Computed values

DFT-r2SCAN predicts that the F 1s photoelectron line of LiBF4·H2O (Pnna) (reference: LiF, in space group 225) has a shift in binding energy of 1.87 eV, an initial-state BE shift of 1.52 eV and a final-state relaxation component of ΔBE of 0.35 eV.